DFT results

We ran LDA on InAs and found that its cell volume is 219.0 Å³ and its number of formula units Z is 4. We ran r2SCAN on PbPd3O6 (Cmmm) and found that its cell volume (20 atoms) is 245.6 Å³ and its volume per atom is 12.28 Å³. We ran rev-vdW-DF2 on TiMoReS$_{6}$ (No. 8) and found that its cell volume (18 atoms) is 321.5 Å³. We ran PBEsol on InB$_{3}$As$_{2}$SbP (No. 6) and found that its cell volume is 148.5 Å³ and its number of formula units Z is 1. When Ca2FeOsO6 (Pna21) is calculated with r2SCAN+U, the cell volume is 456.4 Å³ and the number of atoms in the cell is 40. We ran PBEsol on Sc$_{2}$PdAuGa$_{4}$ (No. 38) and found that its cell volume is 269.1 Å³ and its number of atoms in the cell is 16. When LaYCo10 (P6/mmm) is calculated with r2SCAN, the cell volume is 171.7 Å³ and the number of formula units Z is 1. We ran r2SCAN+rVV10 on BaCu$_{2}$SnTe$_{2}$Se$_{2}$ (No. 152) and found that its cell volume is 695.0 Å³ and its number of atoms in the cell is 24. We ran PBEsol on ZrSnO4 (Cmmm) and found that its cell volume (12 atoms) is 150.0 Å³ and its volume per atom is 12.50 Å³. When La$_{2}$VOs$_{2}$B$_{2}$ (No. 15) is calculated with PBE, the cell volume (56 atoms) is 947.5 Å³. We ran LDA on Fe$_{2}$CoPd$_{3}$Ni$_{2}$ (No. 47) and found that its cell volume is 95.78 Å³ and its number of formula units Z is 1. When BiCuSeO (No. 129) is calculated with PBEsol, the cell volume is 135.2 Å³, the number of formula units Z is 2 and the volume per atom is 16.90 Å³. We ran r2SCAN+rVV10 on GeF$_{2}$ (No. 19) and found that its cell volume (12 atoms) is 183.0 Å³ and its volume per atom is 15.25 Å³. When alpha-quartz SiO$_{2}$ (No. 154) is calculated with BKS (force field), the cell volume (Z = 3) is 114.5 Å³. When K2CaCoF6 (P2/m) is calculated with r2SCAN+U, the cell volume is 152.5 Å³ and the number of formula units Z is 1. When Ca$_{8}$Y (No. 139) is calculated with SevenNet-0 (machine-learned potential), the cell volume (Z = 2) is 731.3 Å³. When InSbF$_{6}$ (No. 12) is calculated with SevenNet-0 (machine-learned potential), the cell volume is 312.3 Å³, the number of atoms in the cell is 16 and the volume per atom is 19.52 Å³. We ran r2SCAN on Ir$_{3}$Ge$_{2}$P$_{2}$ (No. 14) and found that its cell volume (Z = 2) is 232.1 Å³ and its volume per atom is 16.58 Å³. When BeHgS$_{2}$ (No. 115) is calculated with vdW-DF3-opt2, the cell volume is 77.88 Å³, the number of formula units Z is 1 and the volume per atom is 19.47 Å³. When Pt3NiSi4 (Pm) is calculated with PBE, the cell volume (Z = 1) is 116.8 Å³. When La$_{2}$Rh$_{4}$Zn$_{5}$In (No. 65) is calculated with HSEsol, the cell volume is 426.9 Å³ and the number of formula units Z is 2. We ran r2SCAN on CuHf$_{6}$N$_{4}$ (No. 164) and found that its cell volume is 151.1 Å³, its number of atoms in the cell is 11 and its volume per atom is 13.74 Å³. We ran SevenNet-l3i5 (machine-learned potential) on K$_{2}$CaCdBiSb (No. 24) and found that its cell volume (24 atoms) is 868.1 Å³ and its volume per atom is 36.17 Å³. When AgLiCdSiSe$_{2}$S$_{2}$ (No. 1) is calculated with PBEsol, the cell volume is 179.6 Å³, the number of formula units Z is 1 and the volume per atom is 22.45 Å³.